First-principles data

## Ca10InNb5O24 (P1, no. 1)
DFT-r2SCAN results
NN Nb–O separation: 1.88 Å
NN In–O separation: 2.16 Å
NN Ca–O separation: 2.25 Å

## Th3P4-type hafnium(IV) nitride, P-on-N substitution (P(N))
r2SCAN with HSE06 band edges results
(2+/0) level relative to the valence band maximum: 0.50 eV
(2+/0) level's depth below the conduction band minimum: 1.45 eV

## SrBiO2I (Cmcm, no. 63), conduction-band electrons
r2SCAN + spin-orbit coupling results
thermoelectric power at 600 K and a carrier density of 1e+18 cm⁻³: -650 μV K⁻¹
thermoelectric power at 600 K and a carrier density of 1e+19 cm⁻³: -451 μV K⁻¹
thermoelectric power at 600 K and a carrier density of 1e+20 cm⁻³: -254 μV K⁻¹
thermoelectric power at 600 K and a carrier density of 1e+21 cm⁻³: -75 μV K⁻¹

## silicon disulfide (SiS2), 2D slab, two layers, parallel, S over S
rVV10 results
EA: 5.34 eV

## In3VO6 (Ia-3, no. 206)
derived from Berry phases for the Born charges (r2SCAN+U) results
largest principal component of the Born dynamical charge on vanadium: 3.83 e

## K4BaGe3O9 (C2, no. 5)
DFT-r2SCAN results
elastic constant C46: -0.9 GPa

## Ca2TiO4 (I4/mmm), (001) surface, ending in O over Ca, from the bulk band edges
DFT-r2SCAN results
surface IP: 4.57 eV

## α-TiO (C2/m), (001) surface, ending in TiO over Ti and, on the other side, ending in O over TiO
DFT-r2SCAN results
average surface energy: 1.69 J/m2
average isotropic surface stress (positive = tensile): 0.5 N/m

## CoCu3(11-20) surface (P-6m2, no. 187), 6.2 Å film
DFT-r2SCAN results
calculated E_g: 0.00 eV

## V4MoFe3 (Pmmm)
DFT-r2SCAN results
mean Bader atomic volume of vanadium: 10.8 Å^3
mean Bader atomic volume of molybdenum: 17.5 Å^3
mean Bader atomic volume of iron: 14.8 Å^3

## In3Sb2Te (Immm, no. 71)
r2SCAN+rVV10, with independent particles results
thin-film extinction coefficient (k) at λ = 248 nm: 2.22
refractive index n of the film at 248 nm: 1.09

## ZrNb5 (Cmmm)
DFT-r2SCAN results
number of 4d electrons per zirconium atom in filled states: 3.1
DOS-weighted average of E − E_F over occupied Zr 4d states: -1.60 eV
number of 4d electrons per niobium atom in filled states: 4.3
DOS-weighted average of E − E_F over occupied Nb 4d states: -1.59 eV

## Ca2CdI6 (P-31m), sheet, 2 layers
HSE06+D3 results
energy of cleavage: 0.12 J/m2

## LaCuO3 (R-3c, no. 167)
PBEsol+DMFT results
maximum PM-phase persistent d-shell moment: 0.106 μB
largest unscreened (instantaneous) d-shell local moment: 0.941 μB
quasiparticle mass renormalisation: 1.322

## cubic LiBr (100) on a cubic RbF (100) substrate, lattice match 2
r2SCAN+rVV10 with HSE06 band edges results
valence band step from the substrate to the film: 1.74 eV
conduction band step from the substrate to the film: 0.130 eV

## Na2RhP2 (P4/mbm, no. 127)
DFT-r2SCAN results
small-sphere absorption in water over the 400–700 nm range: 7.7 μm²/μm³
small-sphere absorption in water over the 700–1350 nm range: 8.7 μm²/μm³

## Na2Pb3CeSe6 (C2/m, no. 12)
r2SCAN+rVV10 shifted to the HSE06 gap results
n(0): 2.94
ion-clamped dielectric constant: 8.66
n at 589 nm: 3.65
birefringence in the long-wavelength limit: 0.167
optical anisotropy Δn (589 nm): 0.658
threshold energy for direct absorption of 1 per micrometer: 1.81 eV

## ordered ZnSe0.75S0.25 (R3m, no. 160), S-on-Zn antisite (S(Zn)), site 3a at 0 0 0
r2SCAN with HSE06 band edges results
no. of unpaired e⁻ (charge +1): 1
no. of unpaired e⁻ (charge 0): 0.00
no. of unpaired e⁻ (charge -2): 0.00

## Ga2CrTe4 (P-3m1)
r2SCAN+rVV10 results
DOS-weighted average of E − E_F over occupied Te 5s states: -12.20 eV
number of 5p electrons per tellurium atom in filled states: 4.3
DOS-weighted average of E − E_F over occupied Te 5p states: -3.73 eV

## Ba2(O2)F6 (P-1)
DFT-r2SCAN results
formation energy relative to the convex hull: 71 meV/atom
atomisation energy per atom: 3.97 eV/atom
ρ: 4.05 g/cm3

## Ca2Au3Ga2 (C2/m, no. 12)
DFT-r2SCAN results
Ca 3d partial density of states at the Fermi level per eV per Ca atom: 0.43
Au 5d partial density of states at the Fermi level per eV per Au atom: 0.097
Ga 4s partial density of states at the Fermi level per eV per Ga atom: 0.045
Ga 4p partial density of states at the Fermi level per eV per Ga atom: 0.68

## C19H20O4 (P1, no. 1)
r2SCAN+rVV10 shifted to the HSE06 gap results
principal index of refraction at λ = 589 nm with vibration direction 42° from c: 1.58
index of refraction at 28° to the a-axis for a wavelength of 589 nm: 1.74
n (λ = 589 nm, E at 38° to b): 1.84

## hydrogen sulphide (H2S) (Pbcm, no. 57)
r2SCAN+rVV10 results
formation energy relative to the convex hull: 0.0 meV/atom
atomisation energy per atom: 2.76 eV/atom
ρ: 1.34 g/cm3
measured: H2S (phase not stated): density = 1.217 g/cm³ (78 K)

## NaPuCl4 (P4/mmm, no. 123)
r2SCAN+rVV10 results
μ_0M_s: 0.39 T

## Ca2NiRuO6(001) surface (C2/m, no. 12), O-terminated, with Ca beneath, from the bulk band edges
DFT-r2SCAN results
surface IP: 4.69 eV

## Na2Mn2USe6 (C2/m, no. 12)
r2SCAN+rVV10 results
NN Mn–Se separation: 2.60 Å
NN U–Se separation: 2.73 Å
NN Na–Se separation: 2.92 Å

## ZnMoTeO6 (P21212, no. 18), interstitial O (O(i))
r2SCAN+rVV10 with HSE06 band edges results
zero-phonon transition energy for electron capture by the q = -1 defect: 2.19 eV
Franck–Condon relaxation energy on electron trapping by the -1 charge state: 1.68 eV
average phonon energy for electron capture in charge state -1: 50 meV
lower-bound Huang-Rhys factor for capture of an electron by the defect with charge -1: 33.6
classical nonradiative multiphonon (NMP) barrier for electron capture in charge state -1: 0.04 eV

## a-Al11.9B11.5Si9.3Zr4.5O62.8
r2SCAN+rVV10 results
remark: a learned potential made the glass
longitudinal speed of sound: 5.71 km/s
transverse sound speed c_T: 3.28 km/s

## CuScHfSe4 (Imma, no. 74), Sc-on-Hf antisite (Sc(Hf)), in the growth that favours it most
r2SCAN with HSE06 band edges results
formation energy (charge 0, Fermi level at VBM): 0.26 eV
formation energy (charge -1, Fermi level at VBM): 0.27 eV

## rhombohedral gadolinium oxyfluoride
DFT-r2SCAN results
θ_CW: -13 K

## scottyite (BaCu2Si2O7), Si 2p XPS peak, reference: silicon, in space group 227
DFT-r2SCAN results
core-level binding energy referenced to the VBM: 100.05 eV
chemical shift of the core level: 1.26 eV
initial-state contribution to the core-level shift: -0.69 eV
BE shift due to core-hole screening: 1.94 eV

## Tl2Mn(H2P2O7)2·2H2O (P-1, no. 2)
r2SCAN+U results
upper limit of the phonon spectrum: 3447 cm-1
highest Γ-point LO phonon wavenumber: 3447 cm-1
phonon band center: 758 cm-1
Debye temperature from the mean lattice vibrational frequency: 1455 K
largest phonon DOS gap: 861 cm-1
zero-point energy: 141.1 meV/atom